Computed values

According to r2SCAN, CeU3Np2S6 in C2/m has an energy above hull of 6 meV/atom, a cohesive energy of 5.86 eV/atom, a states at Fermi level of 0.69 per eV per atom, an unenhanced Sommerfeld coefficient of 19.4 mJ/(mol K²), a density of 9.41 g/cm³ and a formation energy with spin-orbit coupling of -1.919 eV/atom.